DFT results

1. La3InTe2 (Cmcm): r2SCAN+rVV10 volume of the unit cell (Z = 4) 805.7 Å³
2. KNaH2 (P4/mmm): PBEsol+D3 volume of the unit cell 71.77 Å³, number of atoms in the cell 4